{"formula": "Eu2H3I", "sg": "P-3m1", "xc": "r2SCAN + SOC", "orbital moments (spins along a, Eu) [μB]": -0.055}
{"formula": "AgAu₂In₃Y₃", "sg": "No. 189", "xc": "DFT (r2SCAN)", "computed band gap [eV]": 0.00}
{"formula": "As₃Ge₂TeY₆", "sg": "No. 12", "xc": "r2SCAN+rVV10", "plasma frequency [eV]": 2.53, "rms Fermi velocity [×10⁵ m/s]": 4.57, "resistivity times mean free path [×10⁻¹⁶ Ω m²]": 38.2, "lowest plasma frequency [eV]": 2.05, "highest plasma frequency [eV]": 3.20, "resistivity times mean free path along best axis [×10⁻¹⁶ Ω m²]": 23.5}
{"formula": "(0001) Ga₂O₆Sr₃ surface", "sg": "No. 148", "xc": "DFT (r2SCAN)", "surface energy [J/m2]": 0.95}
{"formula": "cubic LaMg(100)/hexagonal AuSn(101̄0) interface", "xc": "r2SCAN+rVV10", "work of separation [J/m²]": 2.41, "shortest distance across [Å]": 2.99, "contact potential [eV]": -1.83}
{"formula": "F₃NiO", "sg": "No. 2", "xc": "r2SCAN+U+rVV10 shifted to the HSE06 gap", "computed onset above band gap [eV]": 0.03, "onset of direct absorption at 10 per μm [eV]": 2.36, "direct absorption at 589 nm [per μm]": 0.00, "efficiency of an ideal solar cell 0.5 μm thick by direct absorption [%]": 15.6}
{"formula": "Fe2CoPd3", "sg": "P4/mmm", "case": "(110) surface, 5.6 Å film", "xc": "vdW-DF-C09", "remark": "doubtful", "spin polarisation near the Fermi level [%]": -75.74}
{"formula": "Be₃Hg₂Te₆Zn", "sg": "No. 156", "xc": "DFT-PBEsol", "elastic constant C13 [GPa]": 29.72, "elastic constant C33 [GPa]": 116.1, "elastic constant C44 [GPa]": 17.80, "Poisson's ratio (Hill average)": 0.303, "longitudinal speed of sound in a polycrystal [km/s]": 3.508, "transverse speed of sound in a polycrystal [km/s]": 1.866}